First-principles data

MgY2SiO6 [R-3] was studied in DFT-LDA, where its cell volume V (hexagonal axes) equals 296.6 Å³ and its number of formula units Z equals 3. Within r2SCAN meta-GGA, Sr2CaUO6 [P2_1/c] is found to have a unit cell volume (Z = 2) of 305.0 Å³ and a volume per atom of 15.25 Å³. Within r²SCANh, Rb2Zn3(SeO3)4 [P21/c] is found to have a unit-cell volume (Z = 4) of 1474 Å³. CsRbH4N2 [Pm] was studied in optPBE-vdW, where its cell volume V equals 136.6 Å³ and its number of atoms in the cell equals 8.